compound  symmetry  case  theory  result
ScIr2Ga4  R-3m  -  MACE-MPA-0 (machine-learned potential)  E_f -0.63 eV per atom
rhombohedral Ca3CoIrO6(11-20) surface  R-3c, no. 167  top layer 2 Ca, then 2 O, from the bulk band edges  HSE  surface IP 3.87 eV